Calculated properties

With LDA, we obtain for cubic titanium silicide Ti₃Si (Pm-3n, cubic) a cell volume V of 117.1 Å³ and a number of atoms in the cell of 8.
Calculations on monoclinic Ta-Al-Bi compound Ta₃Al₃Bi₄ (Cm, monoclinic) with r2SCAN+rVV10 yield a cell volume V of 3850 Å³ and a number of formula units Z of 16.
Calculations on cubic Mg-Au-Ga compound MgAuGa (F-43m, cubic) with BEEF-vdW yield a cell volume V of 254.7 Å³ and a number of formula units Z of 4.
Calculations on monoclinic Ti-Ir-Cu compound Ti₂IrCu (P2₁/m, monoclinic) with r2SCAN yield a cell volume V (8 atoms) of 118.8 Å³.
With rev-vdW-DF2, we obtain for trigonal Ge₂Sb₂O₅ (P-3m1, trigonal) a cell volume V of 132.6 Å³ and a number of formula units Z of 1.
With PET-OMAD-S (machine-learned potential), we obtain for HfZrW2Ge2 (I4mm) a cell volume V of 207.6 Å³ and a number of formula units Z of 2.
With PBEsol, we obtain for tetragonal Nb-Zn-In compound Nb₃ZnIn₂ (P4/mmm, tetragonal) a cell volume V of 106.7 Å³ and a number of formula units Z of 1.
With PBEsol, we obtain for orthorhombic Ti-Mn-Zn-Pb compound TiMnZnPb (Pmm2, orthorhombic) a cell volume V (Z = 1) of 67.56 Å³ and a volume per atom of 16.89 Å³.
Calculations on rhombohedral indium telluride In₃Te (R-3m, rhombohedral) with r2SCAN+rVV10 yield a cell volume V (hexagonal axes, Z = 3) of 345.4 Å³.
Calculations on monoclinic zinc telluride (ZnTe) (C2/m, monoclinic) with PET-OMat-S+D3(BJ) (machine-learned potential) yield a cell volume V (Z = 4) of 216.0 Å³.
Calculations on hexagonal SiSn (P6₃mc, hexagonal) with GFN1-xTB (tight binding) yield a cell volume V of 110.1 Å³, a number of formula units Z of 2 and a volume per atom of 27.52 Å³.
Calculations on orthorhombic Er-Ni-Ga compound Er₆Ni₂Ga (Immm, orthorhombic) with r2SCAN yield a cell volume V of 842.4 Å³ and a number of atoms in the cell of 36.
Calculations on BAl6P6Sb (R3m) with r2SCAN yield a cell volume V (hexagonal axes) of 856.6 Å³ and a number of formula units Z of 3.
Calculations on tetragonal ordered HfIn₀.₅Al₀.₅ (P4/mmm, tetragonal) with PBEsol yield a cell volume V (4 atoms) of 78.09 Å³.
Calculations on TaMoS2Te2 (Pm) with rVV10 yield a cell volume V (Z = 2) of 283.3 Å³ and a volume per atom of 23.61 Å³.
With MS2, we obtain for Pb2HFBr2 (P-4m2) a cell volume V (6 atoms) of 129.4 Å³.